{"compound": "I4/mmm La2BiO2(101)/I-42d ZnGeP2(110)", "method": "r2SCAN+rVV10 with HSE06 band edges", "remark": "this method failed a lab check: a barrier's change between two metals on one substrate", "electron barrier [eV]": 1.61, "hole barrier [eV]": 0.260}
{"compound": "LaNbPO", "space_group": "P4/nmm", "method": "r2SCAN", "colour CIELAB (L*)": 68, "colour CIELAB (a*)": -4, "colour CIELAB (b*)": -10, "colour CIELAB (C*)": 11}
{"compound": "Cs2AgCu2F7", "space_group": "I4/mmm", "method": "r2SCAN", "nearest neighbours (Cu–F) [Å]": 1.87, "nearest neighbours (Ag–F) [Å]": 2.76, "nearest neighbours (Cs–F) [Å]": 2.97}
{"compound": "BiCr(SeO3)3", "space_group": "P2_12_12_1", "method": "r2SCAN+U", "sizes of spin moments (with spin-orbit coupling, Cr) [μB]": 2.42}
{"compound": "NbMnCo2", "space_group": "P4/mmm", "method": "r2SCAN + spin-orbit coupling", "orbital moments (spins along c, Co) [μB]": 0.044, "orbital moments (spins along a, Co) [μB]": 0.045}
{"compound": "Ta2Mo3", "space_group": "P4/mmm", "method": "MACE-MPA-0 (machine-learned potential)", "volume [Å³/atom]": 16.6}
{"compound": "VHSe2", "space_group": "R3m", "method": "r2SCAN+rVV10", "electron density of states mass [m_e]": 3.1, "effective density of conduction states at 300 K [per cm³]": 1.4e+20, "distance to the next conduction band [eV]": 0.52, "hole mass [m_e]": 1.4, "hole density of states mass [m_e]": 2.7, "effective density of valence states at 300 K [per cm³]": 1.1e+20}
{"compound": "Sn0.125Ge0.875/Si heterojunction (substrate: Si0.875Sn0.125(001))", "method": "HSE06 + spin-orbit coupling", "electron barrier from the first layer into the second [eV]": -0.586, "hole barrier from the first layer into the second [eV]": 0.973, "theoretical second layer's gap [eV]": 0.708}
{"compound": "Zr2Rh2BiSb", "space_group": "Pm", "method": "HSE06", "theoretical band gap [eV]": 1.42}
{"compound": "Ti3Pt2In3", "space_group": "P-62m", "method": "r2SCAN", "reflectance (450 nm) [%]": 49, "reflectance (550 nm) [%]": 56, "reflectance (633 nm) [%]": 58, "reflectance (650 nm) [%]": 58}
{"compound": "NiAu3Bi8", "space_group": "R-3", "method": "r2SCAN+rVV10", "reflectance (450 nm) [%]": 67, "reflectance (550 nm) [%]": 70, "reflectance (633 nm) [%]": 69, "reflectance (650 nm) [%]": 69}
{"compound": "MgZnSi2P4", "space_group": "I-4", "method": "r2SCAN", "largest Pockels coefficient [pm/V]": 2.79, "largest n3r [pm/V]": 70.7, "largest n3r over the permittivity along the field [pm/V]": 6.59}
{"compound": "RuO2", "space_group": "Pbcn", "method": "r2SCAN", "elastic constant (C11) [GPa]": 265, "elastic constant (C12) [GPa]": 214, "elastic constant (C13) [GPa]": 206, "elastic constant (C22) [GPa]": 423, "elastic constant (C23) [GPa]": 199, "elastic constant (C33) [GPa]": 404}
{"compound": "Sr12Ca4BiAs3Te10", "space_group": "R-3m", "method": "r2SCAN+rVV10", "density [g/cm³]": 4.56, "energy above competing phases [meV/atom]": 14, "cohesive energy [eV/atom]": 4.09}
{"compound": "ZB GaAs", "system": "vacancy–Si defect pair (VAs–SiGa)", "method": "HSE06", "remark": "Si_Ga–v_As can rearrange into a lower defect", "net spin moment (charge +2) [μB]": 0, "net spin moment (charge 0) [μB]": 0}
{"compound": "Zn3Al2S6", "space_group": "R3", "system": "negative charge carriers (e⁻)", "method": "HSE06 + spin-orbit coupling", "Seebeck coefficient at 900 K (doping 1e+18 per cm³) [μV/K]": -474, "Seebeck coefficient at 900 K (doping 1e+19 per cm³) [μV/K]": -283, "Seebeck coefficient at 900 K (doping 1e+20 per cm³) [μV/K]": -148}
{"compound": "Sn13Ge4", "space_group": "Fd-3m", "method": "r2SCAN", "magnetic moment [μB/atom]": 0.00}
{"compound": "BiSc3S6", "space_group": "P21/m", "method": "r2SCAN + spin-orbit coupling", "undoped Seebeck coefficient (best conducting, 900 K) [μV/K]": 275, "undoped Seebeck coefficient (second, 900 K) [μV/K]": 758, "undoped Seebeck coefficient (third, 900 K) [μV/K]": 645}
{"compound": "V3AsTe3", "space_group": "P6_3/m", "method": "r2SCAN", "volume [Å³/atom]": 24.3}
{"compound": "I4/mmm TiH2(101) deposited on Fm-3m LiCl(100)", "method": "r2SCAN+rVV10", "remark": "this method failed a lab check: work of separation", "work of separation [J/m²]": 0.25}
{"compound": "Ti3VN4", "space_group": "Pm-3m", "method": "r2SCAN", "mean linear thermal expansion at 300 K [ppm/K]": 7.0, "mean linear thermal expansion from 300 to 1000 K [ppm/K]": 8.5, "fully quasi harmonic thermal expansion at 300 K [ppm/K]": 7.2, "mean Gruneisen parameter at 300 K": 1.78, "thermal pressure at 300 K [MPa/K]": 5.8, "zero point swelling [% of volume]": 0.75}
{"compound": "Sr2ZnAs2", "space_group": "Cmc21", "method": "r2SCAN+rVV10 and r2SCAN", "largest longitudinal e [C/m²]": 0.92, "largest longitudinal d [pC/N]": 29.6, "largest shear d [pC/N]": 46.6, "size of hydrostatic d [pC/N]": 3.3, "largest longitudinal g [mV m/N]": 146, "largest thickness coupling k2 [%]": 8.0}
{"compound": "Al4TiO8", "space_group": "C2/m", "system": "600 K", "method": "r2SCAN", "frequency below which heat is carried (50%) [cm-1]": 143, "frequency below which heat is carried (90%) [cm-1]": 394}
{"compound": "BaSrBiFeO6", "space_group": "F-43m", "method": "r2SCAN + spin-orbit coupling", "magnetic anisotropy constant [MJ/m³]": -1.17, "magnetic anisotropy energy [meV per magnetic atom]": -1.0}
{"compound": "AgIn2AsTe2", "space_group": "I-4m2", "system": "(116) surface, ending in AgIn2AsTe2 over AgIn2AsTe2, from the bulk band edges", "method": "r2SCAN+rVV10", "surface ionization energy [eV]": 5.02}
{"compound": "CsAsSe2", "space_group": "Pbca", "system": "Se vacancy (VSe), 8c site at fractional coordinates (0.14, 0.03, 0.42), growth optimized for forming this defect", "method": "r2SCAN+rVV10 with HSE06 band edges", "remark": "further charges may be stable", "formation energy with Fermi level at valence band top (charge +1) [eV]": 0.62, "formation energy with Fermi level at valence band top (charge 0) [eV]": 1.14}
{"compound": "Si2CGe", "space_group": "Cmm2", "system": "[001] axis strained uniaxially by +1%", "method": "r2SCAN", "volume [Å³/atom]": 15.1}
{"compound": "Ag2Ta4O11", "space_group": "R-3c", "system": "300 K", "method": "r2SCAN", "lattice thermal conductivity [W/(m K)]": 1.5, "isotopically pure lattice thermal conductivity [W/(m K)]": 1.5, "lattice thermal conductivity in 100 nm grains [W/(m K)]": 1.5, "lattice thermal diffusivity [mm²/s]": 0.57, "isochoric heat capacity [MJ/(m³ K)]": 2.67, "heat capacity weighted anharmonic linewidth percent of frequency": 7.4}
{"compound": "C12H14O6", "space_group": "C222_1", "method": "r2SCAN+rVV10", "nearest neighbours (H–O) [Å]": 1.00, "nearest neighbours (C–H) [Å]": 1.08, "nearest neighbours (C–O) [Å]": 1.23}
{"compound": "Ba24Zr3TcO31Cl", "space_group": "P4mm", "method": "r2SCAN", "formation energy [eV/atom]": -2.87}
{"compound": "rock salt SnAs", "method": "r2SCAN, harmonic", "lowest optical phonon at Γ (negative if imaginary) by r2SCAN [cm⁻¹]": 82, "highest phonon at Γ without the LO shift by r2SCAN [cm⁻¹]": 82, "lowest phonon among the waves that double the cell (negative if imaginary) by r2SCAN [cm⁻¹]": 50, "most imaginary phonon (negative, or 0 if there is none) by r2SCAN [cm⁻¹]": 0, "top of the phonon spectrum by r2SCAN [cm⁻¹]": 159, "mean phonon frequency by r2SCAN [cm⁻¹]": 109}
{"compound": "Zr2Ga2Al", "space_group": "Fdd2", "method": "r2SCAN", "remark": "metallic, and in good metals electrons carry most of the heat", "bulk over shear modulus": 1.55, "longitudinal sound speed [km/s]": 5.96, "transverse sound speed [km/s]": 3.51, "mean sound speed [km/s]": 3.89, "Debye temperature [K]": 441, "minimum lattice thermal conductivity [W/(m K)]": 1.0}